Calculated properties

RbLiCdS2 [C2/m, #12] by r²SCAN+rVV10 → ΔE_f -1.2 eV/atom
CaBiF5 [C2/c, #15] by r²SCAN + SOC → valence-band spin splitting 0.00 meV, valence-band spin-splitting coefficient α 0.00 eV Å, conduction-band spin splitting 0.00 meV, spin-splitting coefficient α_CB 0.00 eV Å
CsRb2Mn3Cl9 [R-3m, #166] by r²SCAN+U+rVV10 → V/N 26 Å^3/atom
Y3Ir5B2 [P4/mbm, #127] by r2SCAN meta-GGA → (ρλ)_max (worst transport axis) 42.0 ×10⁻¹⁶ Ω m²
PuH3 [P63/mmc], Hf substituting for Pu, 1 in 6 by HSE06 hybrid DFT (remark: not the ground state) → DOS near E_F (about ±0.4 eV) 0.067 states/eV per atom, spin polarisation near the Fermi level 8.10 %, net spin magnetic moment per cell 25 Bohr magnetons, largest single-site spin moment (m_max) 4.122 Bohr magnetons
CaIn5S8 [F-43m, #216] by r²SCAN+rVV10 → Re(ε) at 633 nm 5.2, imaginary part of the dielectric constant at a wavelength of 633 nm 0.11
Li6MnN4 [P-43m, #215] by r2SCAN meta-GGA → bulk modulus B 71 GPa
PbBi2NiO6 [R3] by r²SCAN+U → energy separation to the next valence band of the same spin 0.03 eV
YbCoGa5 [P4/mmm, #123] by r2SCAN meta-GGA → average interband contribution to Im(ε) in the 800–2500 nm range 31
MnGaGe [P4/nmm, #129] by DFT (PBEsol) → lattice parameter a 3.879 Å, cell parameter along the c axis 5.752 Å, density 7.569 g/cm³, nearest-neighbor distance averaged over all atoms 2.488 Å, d_min(Ge–first shell) 2.478 Å, longest Ge–neighbour distance in the first coordination sphere 2.745 Å; vs lab value: a = 3.963, c = 5.895 Å (Cu2Sb type)
PbVF6 [P-1, #2] by r²SCAN+U → m_e* (DOS) 5.8 mₑ, CB effective density of states at 300 K 3.5e+20 per cm³, energy separation to the next conduction band of the same spin 0.01 eV, spin splitting between the conduction band edges 0.72 eV, hole effective mass m_h* 3.2 mₑ, m_dh* 3.0 mₑ
Zr2V2CN3 [Pm, #6] by PET-MAD-S 1.6 (machine-learned potential) → V/N 11 Å^3/atom
NaAc(CO3)2 [Pmc2_1, #26] by r2SCAN meta-GGA → sodium electric field gradient (V_zz) 0.91 ×10²¹ V/m², Na quadrupolar asymmetry parameter η_Q 0.94, magnitude of the Na quadrupole coupling constant 2.30 MHz, highest Na NQR frequency 1.31 MHz, actinium electric field gradient (V_zz) 3.50 ×10²¹ V/m², Ac quadrupolar asymmetry parameter η_Q 0.58
1T-SiTe2 [P-3m1] by r2SCAN meta-GGA → current spin polarization (I_maj − I_min)/(I_maj + I_min) 0.00 %, ω_p,min over all directions 2.09 eV, free-carrier plasma frequency along the direction where it is highest 4.08 eV, electron mean free path–resistivity product λρ_0 22.9 10⁻¹⁶ Ω m², resistivity–mean free path product along the most favorable axis 17.3 10⁻¹⁶ Ω m², resistivity–mean free path product along the least favorable axis 63.8 10⁻¹⁶ Ω m²
Hf3TiRh4 [P4/mmm] by r2SCAN meta-GGA → width of the energy range where the principal components of Re ε differ in sign 0.00 eV, average interband contribution to Im(ε) in the 800–2500 nm range 31
Ba3Ti2S6 [I4/mmm, #139] by HSE06 hybrid DFT → calculated band-gap energy 0.0 eV